DFT results

Compound & Space group & Case & Method & Maximum power factor divided by relaxation time at 600 K with a Seebeck coefficient magnitude of at least 100 μV/K [×10¹⁰ W/(m K² s)] & Maximum power factor divided by relaxation time at 900 K with a Seebeck coefficient magnitude of at least 100 μV/K [×10¹⁰ W/(m K² s)] \\
\hline
ZnSiP & C2/m & holes & HSE06 with spin–orbit coupling & 11 & 26 \\